Computed values

| formula | symmetry | method | result |
|---|---|---|---|
| MgCd3Sn2O8 | R-3m, No. 166 | r2SCAN | unit cell volume (hexagonal axes) 556.2 Å³; number of formula units Z 3 |
| BaLaAl2O6 | P4/mmm, No. 123 | PBEsol | unit cell volume (10 atoms) 112.5 Å³; volume per atom 11.25 Å³ |
| Au6Sn2Bi | C2/c, No. 15 | r2SCAN | unit cell volume 793.8 Å³; number of formula units Z 4; volume per atom 22.05 Å³ |
| Cu2SnSTe2 | Cmc2_1, No. 36 | r2SCAN+D3(BJ)-ATM | unit cell volume 605.5 Å³; number of atoms in the cell 24 |
| Sc8As3PSe4 | R-3m, No. 166 | r2SCAN | unit cell volume (hexagonal axes) 973.7 Å³; number of formula units Z 3; volume per atom 20.29 Å³ |
| Ti3Ir3Ge2Si | P-62m, No. 189 | PBEsol | unit cell volume 132.3 Å³; number of formula units Z 1; volume per atom 14.70 Å³ |
| CdSbO2I | P2_1/m, No. 11 | AM05 | unit cell volume 206.2 Å³; number of formula units Z 2 |
| Zr3GaC | Pm-3m, No. 221 | r2SCAN | unit cell volume (5 atoms) 91.00 Å³; volume per atom 18.20 Å³ |